{"formula": "magnesium zinc tungsten oxide MgZn2WO6", "sg": "R3", "xc": "r²SCAN", "mean Bader charge (Mg) [e]": 1.77, "mean Bader charge (Zn) [e]": 1.36, "mean Bader charge (W) [e]": 3.16, "mean Bader charge (O) [e]": -1.28}
{"formula": "Ba3CaGe2O6", "sg": "P-3m1", "xc": "r²SCAN", "mean Bader charge (Ba) [e]": 1.54, "mean Bader charge (Ca) [e]": 1.56, "mean Bader charge (Ge) [e]": 1.15, "mean Bader charge (O) [e]": -1.41}
{"formula": "La-Ga compound LaGa2", "sg": "I4_1/amd", "xc": "r²SCAN", "mean Bader charge (La) [e]": 1.46, "mean Bader charge (Ga) [e]": -0.73}
{"formula": "potassium thallium gallium iodide K2TlGaI4", "sg": "P2/m", "xc": "r2SCAN+rVV10", "mean Bader charge (K) [e]": 0.82, "mean Bader charge (Tl) [e]": 0.59, "mean Bader charge (Ga) [e]": 0.59, "mean Bader charge (I) [e]": -0.70}
{"formula": "NaLiMn2Br6", "sg": "R3", "xc": "r2SCAN+U+rVV10", "mean Bader charge (Na) [e]": 0.87, "mean Bader charge (Li) [e]": 0.91, "mean Bader charge (Mn) [e]": 1.37, "mean Bader charge (Br) [e]": -0.75}
{"formula": "rubidium mercury fluoride Rb2HgF4", "sg": "I4/mmm", "xc": "r²SCAN", "mean Bader charge (Rb) [e]": 0.91, "mean Bader charge (Hg) [e]": 1.28, "mean Bader charge (F) [e]": -0.78}
{"formula": "Ba2MnTe2F2", "sg": "P-4m2", "xc": "r2SCAN+rVV10", "mean Bader charge (Ba) [e]": 1.57, "mean Bader charge (Mn) [e]": 0.91, "mean Bader charge (Te) [e]": -1.16, "mean Bader charge (F) [e]": -0.86}
{"formula": "zirconium titanium nitride Zr2TiN", "sg": "Immm", "xc": "r²SCAN", "mean Bader charge (Zr) [e]": 0.79, "mean Bader charge (Ti) [e]": 0.52, "mean Bader charge (N) [e]": -2.11}
{"formula": "terbium nickel germanide TbNiGe2", "sg": "Cmcm", "xc": "r²SCAN", "mean Bader charge (Tb) [e]": 1.60, "mean Bader charge (Ni) [e]": -0.56, "mean Bader charge (Ge) [e]": -0.52}
{"formula": "La-Y-In compound LaY9In2", "sg": "P4/mmm", "xc": "r²SCAN", "mean Bader charge (La) [e]": -0.35, "mean Bader charge (Y) [e]": 0.57, "mean Bader charge (In) [e]": -2.26}
{"formula": "Sc4SbTe2Se", "sg": "P2/m", "xc": "r²SCAN", "mean Bader charge (Sc) [e]": 1.55, "mean Bader charge (Sb) [e]": -1.76, "mean Bader charge (Te) [e]": -1.39, "mean Bader charge (Se) [e]": -1.67}
{"formula": "titanium manganese carbide Ti2Mn2C3", "sg": "C2/m", "xc": "r²SCAN", "mean Bader charge (Ti) [e]": 1.70, "mean Bader charge (Mn) [e]": 0.83, "mean Bader charge (C) [e]": -1.69}
{"formula": "Mn-Cu-Zn compound MnCu3Zn6", "sg": "P2_1/m", "xc": "r²SCAN", "mean Bader charge (Mn) [e]": 0.39, "mean Bader charge (Cu) [e]": -0.19, "mean Bader charge (Zn) [e]": 0.03}
{"formula": "titanium nitride Ti3N", "sg": "R-3c", "xc": "r²SCAN", "mean Bader charge (Ti) [e]": 0.68, "mean Bader charge (N) [e]": -2.05}
{"formula": "Na5InSe4", "sg": "P21/m", "xc": "r2SCAN+rVV10", "mean Bader charge (Na) [e]": 0.84, "mean Bader charge (In) [e]": 1.09, "mean Bader charge (Se) [e]": -1.32}
{"formula": "yttrium platinum copper silicide Y2Pt4CuSi3", "sg": "P-4m2", "xc": "r²SCAN", "mean Bader charge (Y) [e]": 1.85, "mean Bader charge (Pt) [e]": -1.65, "mean Bader charge (Cu) [e]": 0.11, "mean Bader charge (Si) [e]": 0.93}
{"formula": "Nd2Fe2O3Se2", "sg": "I4/mmm", "xc": "r²SCAN", "mean Bader charge (Nd) [e]": 2.12, "mean Bader charge (Fe) [e]": 1.14, "mean Bader charge (O) [e]": -1.37, "mean Bader charge (Se) [e]": -1.21}
{"formula": "Sr-Pt compound SrPt3", "sg": "R-3m", "xc": "r²SCAN", "mean Bader charge (Sr) [e]": 1.41, "mean Bader charge (Pt) [e]": -0.47}
{"formula": "Dy-Ni-Sn compound Dy6Ni2Sn", "sg": "Immm", "xc": "r²SCAN", "mean Bader charge (Dy) [e]": 0.97, "mean Bader charge (Ni) [e]": -1.85, "mean Bader charge (Sn) [e]": -2.11}
{"formula": "manganese iron nitride Mn3FeN", "sg": "Cmmm", "xc": "r²SCAN", "mean Bader charge (Mn) [e]": 0.62, "mean Bader charge (Fe) [e]": -0.24, "mean Bader charge (N) [e]": -1.63}
{"formula": "Li7Ni5O12", "sg": "C2", "xc": "r2SCAN+U", "mean Bader charge (Li) [e]": 0.90, "mean Bader charge (Ni) [e]": 1.46, "mean Bader charge (O) [e]": -1.14}
{"formula": "PrV2O6(IO3)", "sg": "Pbcm", "xc": "r²SCAN", "mean Bader charge (Pr) [e]": 2.38, "mean Bader charge (V) [e]": 2.30, "mean Bader charge (I) [e]": 2.75, "mean Bader charge (O) [e]": -1.08}
{"formula": "Mg6NiBi2", "sg": "P-62m", "xc": "r²SCAN", "mean Bader charge (Mg) [e]": 1.45, "mean Bader charge (Ni) [e]": -4.54, "mean Bader charge (Bi) [e]": -2.08}
{"formula": "In3PuCl6", "sg": "P21/c", "xc": "r2SCAN+U", "mean Bader charge (In) [e]": 0.81, "mean Bader charge (Pu) [e]": 2.05, "mean Bader charge (Cl) [e]": -0.75}
{"formula": "Cs3LaTe2O9", "sg": "P6_3/mmc", "xc": "r²SCAN", "mean Bader charge (Cs) [e]": 0.86, "mean Bader charge (La) [e]": 2.25, "mean Bader charge (Te) [e]": 3.32, "mean Bader charge (O) [e]": -1.27}
{"formula": "C2H18CdN2O12S2", "sg": "P-1", "xc": "r2SCAN+rVV10", "mean Bader charge (N) [e]": -1.17, "mean Bader charge (H) [e]": 0.47, "mean Bader charge (Cd) [e]": 1.47, "mean Bader charge (C) [e]": 0.31, "mean Bader charge (S) [e]": 4.07, "mean Bader charge (O) [e]": -1.37}
{"formula": "titanium zinc carbide Ti6ZnC4", "sg": "Cmcm", "xc": "r²SCAN", "mean Bader charge (Ti) [e]": 1.55, "mean Bader charge (Zn) [e]": -1.48, "mean Bader charge (C) [e]": -1.95}
{"formula": "C12H8N6O2S2", "sg": "P-1", "xc": "r2SCAN+rVV10", "mean Bader charge (C) [e]": 0.24, "mean Bader charge (H) [e]": 0.18, "mean Bader charge (O) [e]": -0.50, "mean Bader charge (N) [e]": -1.06, "mean Bader charge (S) [e]": 1.48}
{"formula": "palladium tin antimonide Pd4SnSb", "sg": "Pnma", "xc": "r²SCAN", "mean Bader charge (Pd) [e]": -0.30, "mean Bader charge (Sn) [e]": 0.67, "mean Bader charge (Sb) [e]": 0.51}
{"formula": "C8H10I2", "sg": "C2/c", "xc": "r2SCAN+rVV10", "mean Bader charge (C) [e]": -0.06, "mean Bader charge (H) [e]": 0.03, "mean Bader charge (I) [e]": 0.09}
{"formula": "brannerite-type MgV2O6", "sg": "C2/m", "xc": "r2SCAN+rVV10", "mean Bader charge (Mg) [e]": 1.78, "mean Bader charge (V) [e]": 2.28, "mean Bader charge (O) [e]": -1.06}
{"formula": "C8H18Cu3N12O6S2", "sg": "P-1", "xc": "r2SCAN+rVV10", "mean Bader charge (Cu) [e]": 1.18, "mean Bader charge (C) [e]": 0.31, "mean Bader charge (O) [e]": -1.26, "mean Bader charge (N) [e]": -0.20, "mean Bader charge (H) [e]": 0.08, "mean Bader charge (S) [e]": 1.26}